Calculated properties

With HSE06 + spin-orbit coupling, we obtain for conduction electrons in SrMoO4 (strontium molybdate) (Cmcm, orthorhombic) an absolute Seebeck coefficient S(T = 300 K) at doping level N = 1e+18 cm⁻³ of -547 uV/K, an absolute Seebeck coefficient S(T = 300 K) at doping level N = 1e+19 cm⁻³ of -350 uV/K, an absolute Seebeck coefficient S(T = 300 K) at doping level N = 1e+20 cm⁻³ of -166 uV/K and an absolute Seebeck coefficient S(T = 300 K) at doping level N = 1e+21 cm⁻³ of -48 uV/K. With r²SCAN+rVV10, we obtain for a-Zr0.78Ta0.22Ox (remark: a learned potential made the glass) a constant-volume specific heat (harmonic approximation, 100 K) of 0.160 kJ/(kg K), a constant-volume specific heat (harmonic approximation, 150 K) of 0.248 kJ/(kg K), a constant-volume specific heat (harmonic approximation, 200 K) of 0.317 kJ/(kg K), a constant-volume specific heat (harmonic approximation, 250 K) of 0.368 kJ/(kg K), a constant-volume specific heat (harmonic approximation, 300 K) of 0.405 kJ/(kg K) and a constant-volume specific heat (harmonic approximation, 400 K) of 0.452 kJ/(kg K). Calculations on the Y-Co-Al compound Y2Co15Al2 (R-3m, rhombohedral) with r²SCAN yield a product of resistivity and electron mean free path along the least favourable axis of 16.4 ×10⁻¹⁶ Ω m² and a current spin polarization of 70 %. Calculations on Va_Al⁰ (site 1 of 2) in Ga3Al2As4Sb (Cm, monoclinic) (vs. pure elements, 30 atoms/cell) with PBEsol (remark: doubtful) yield a formation energy of 3.1 eV. With r²SCAN, we obtain for NaAlP2S6 (P-31c, trigonal) a net spin moment of 0.0 Bohr magnetons per atom. Calculations on HfP2 (hafnium diphosphide) (Pnma, orthorhombic) with r²SCAN + spin-orbit coupling (remark: The undoped crystal's own electrons and holes change the coefficient by 10 μV/K or more up to 10²¹ per cm³ at 300 K, up to 10²¹ at 600 K and up to 10²¹ at 900 K, and the second set's often at heavier doping and lower temperature too. Those values, of which some even have their sign reversed, hang on the overlap, and on giving electrons and holes the same relaxation time. r2SCAN can close a real gap. HSE06 gives these bands no gap) yield a thermopower S (undoped, T = 300 K) of 0 uV/K, a thermopower S (undoped, T = 600 K) of -3 uV/K and a thermopower S (undoped, T = 900 K) of -9 uV/K. Calculations on the Ti-Mn-Ru compound TiMnRu2 (P4/mmm, tetragonal) with r²SCAN + spin-orbit coupling yield an orbital moment μ_L of Ti for spins parallel to the c axis of -0.004 μ_B and an orbital moment μ_L of Ti for spins parallel to the a axis of -0.004 μ_B. With r²SCAN, for the best-conducting or the mean polarisation, we obtain for Ho3InN (Pm-3m) a photon energy at which the interband ε_2 reaches 1 for the best-conducting or the mean polarization of 1.14 eV and a ħω_p of the lowest plasmon (most conductive polarisation or polarisation average) of 0.75 eV. With r²SCAN, we obtain for BaCuAlGe2 (barium copper aluminum germanide) (I-4m2, tetragonal) a formation energy of -0.4 eV per atom. Calculations on CdHg5S4Te2 (P3m1) (+3% uniaxial strain along [11-20]) with Stillinger-Weber (force field) (remark: without LO-TO splitting) yield a highest-frequency Γ mode without LO–TO splitting of 354 cm^-1. Calculations on MoNiSi (Pnma) with r²SCAN yield a magnitude of the Ni quadrupole coupling constant of 3.66 MHz, a highest NQR transition frequency for Ni of 2.07 MHz, an electric field gradient V_zz at Si of 1.14 ×10²¹ V/m² and an asymmetry parameter of the electric field gradient at Si of 0.37. Calculations on Zn_Se in ZnBe3Se4 (zinc beryllium selenide) (P-43m, cubic) with r²SCAN with HSE06 band edges yield a trap level E_t − E_v (-1/-2) of 3.47 eV and a trap depth E_c − E_t (-1/-2) of 0.09 eV. With r²SCAN, we obtain for the Fe-Al compound Fe5Al2 (R-3m, rhombohedral) an absorption cross section per unit volume of a small sphere in water from 400 to 700 nm of 18 μm²/μm³ and an absorption cross section per unit volume of a small sphere in water from 700 to 1350 nm of 6.4 μm²/μm³. With PBEsol, we obtain for the La-Ni-Cu compound LaNi3Cu2 (P6/mmm, hexagonal) (+2.4% (0001) biaxial strain) a lowest q = 0 optical phonon frequency ν_opt (minus sign if imaginary) of 55.23 cm^-1. Calculations on Cs5Br4Cl (Immm) with r²SCAN+rVV10 yield a lattice vibrational free energy at 50 K of 9 meV per atom, a lattice vibrational free energy at 100 K of -3 meV per atom, a lattice vibrational free energy at 200 K of -44 meV per atom, a lattice vibrational free energy at 298 K of -96 meV per atom, a lattice vibrational free energy at 600 K of -303 meV per atom and a lattice vibrational free energy at 1000 K of -636 meV per atom. With LDA, we obtain for MgCdZn2S4 (P-42m) (-2% biaxial strain in the (001) plane) an atomic volume of 20 A^3/atom. Calculations on Te_i in Mg3TeSe2 (Cc, monoclinic) with r²SCAN+rVV10 with HSE06 band edges yield a zero-phonon line for electron capture in charge state +2 of 2.11 eV, a relaxation energy E_rel (electron capture, initial charge +2) of 0.82 eV, an average phonon energy for electron capture in charge state +2 of 19 meV, a lower bound on the HR factor for electron capture at charge +2 of 42.7, a classical electron capture barrier for charge state +2 of 0.51 eV and a peak emission energy E_em for electron capture at charge +2 (if radiative) of 1.29 eV. With r²SCAN+rVV10, we obtain for La2FeRhTe6 (lanthanum iron rhodium telluride) (Cmcm, orthorhombic) a formation energy of -1.0 eV per atom. Calculations on ZnMnF4 (C2/c) with r²SCAN+U yield an electric field gradient V_zz at Zn of -3.46 ×10²¹ V/m², an asymmetry parameter of the electric field gradient at Zn of 0.66, a magnitude of the Zn quadrupole coupling constant of 10.2 MHz, a highest NQR transition frequency for Zn of 2.86 MHz, an electric field gradient V_zz at Mn of 5.75 ×10²¹ V/m² and an asymmetry parameter of the electric field gradient at Mn of 0.62. With r²SCAN, we obtain for ZrGe2 (Cmcm) a Δa/a_0 in percent at a ΔV/V_0 of 1% of 0.30, a per cent change in b-axis length for a unit-cell volume change of 1 per cent of 0.43 and a % change in c per 1% change in cell volume of 0.27. Calculations on K2NaTaTe4 (potassium sodium tantalum telluride) (I-42m, tetragonal) with r²SCAN+rVV10 yield an electron occupation of the 3p subshell per potassium atom of 6.0, a potassium 3p band centre (filled states only, valence band top at zero) of -13.95 eV, an electron occupation of the 5d subshell per tantalum atom of 3.7, a tantalum 5d band centre (filled states only, valence band top at zero) of -2.10 eV, an electron occupation of the 5s subshell per tellurium atom of 1.8 and a tellurium 5s band centre (filled states only, valence band top at zero) of -10.18 eV. With r²SCAN, we obtain for HfNb (P21/m) an absorption cross section per unit volume of a small sphere in water from 400 to 700 nm of 17 μm²/μm³ and an absorption cross section per unit volume of a small sphere in water from 700 to 1350 nm of 3.7 μm²/μm³. Calculations on Cd2BeZnS2Se2 (Pm) with r²SCAN yield an electron band mass of 0.18 m_0. With r²SCAN, we obtain for Pd3PbSnGe (palladium lead tin germanide) (Pnma, orthorhombic) a formation energy of -0.4 eV per atom. With r²SCAN+rVV10, we obtain for AgRuO(PO4) (P2_12_12_1, orthorhombic) a formation energy of -1.5 eV per atom. With LDA against the same mixture relaxed again, we obtain for Al2Ge2O7 (C2/c, monoclinic) (compare: mixture) a LDA energy relative to the mixture of competing phases of 68 meV per atom. With r²SCAN+rVV10, we obtain for K2BeSnSe4 (I-4) an electric field gradient V_zz at Be of 0.31 ×10²¹ V/m², an asymmetry parameter of the electric field gradient at Be of 0.00, a magnitude of the Be quadrupole coupling constant of 0.395 MHz, a highest NQR transition frequency for Be of 0.198 MHz, an electric field gradient V_zz at Sn of 6.04 ×10²¹ V/m² and an asymmetry parameter of the electric field gradient at Sn of 0.00. Calculations on the La-Mg-Ru compound La2Mg2Ru (I4/mmm, tetragonal) with r²SCAN yield an electron occupation of the 5d subshell per lanthanum atom of 2.4, an occupied La 5d band centre relative to E_F of -1.87 eV, an electron occupation of the 4f subshell per lanthanum atom of 0.2, an occupied La 4f band centre relative to E_F of -1.47 eV, an electron occupation of the 4d subshell per ruthenium atom of 7.4 and an occupied Ru 4d band centre relative to E_F of -1.92 eV. Calculations on Pd2AuZn (I4/mmm) with r²SCAN yield a compression modulus of 162 GPa. Calculations on Va_Ta⁰ in tetragonal pentatantalum trisilicide (4c site (0, 0, 0), under Ta-rich conditions) with r²SCAN yield a formation energy of 2.5 eV. Calculations on Pd5Ni2Sb (palladium nickel antimonide) (I4/mmm, tetragonal) with LDA yield a net spin moment of 0.2 Bohr magnetons per atom. Calculations on conduction electrons in LaLuO3 (lanthanum lutetium oxide) (R-3, rhombohedral) with r²SCAN + spin-orbit coupling yield an absolute Seebeck coefficient S(T = 900 K) at doping level N = 1e+18 cm⁻³ of -693 uV/K, an absolute Seebeck coefficient S(T = 900 K) at doping level N = 1e+19 cm⁻³ of -495 uV/K, an absolute Seebeck coefficient S(T = 900 K) at doping level N = 1e+20 cm⁻³ of -306 uV/K and an absolute Seebeck coefficient S(T = 900 K) at doping level N = 1e+21 cm⁻³ of -154 uV/K.